## TiTa2W8, (001) film, about 14 Å thick (on the ordered crystal's own axes), with Nb for the outermost W
DFT-HSE06 results
electronic density of states near the Fermi level (within about 0.2 eV): 0.552 states/eV per atom